First-principles data

formula, space group, functional, E_f [eV atom⁻¹]
Ag2CdSnSe2Te2, Fmm2, DFT-PBEsol, -0.2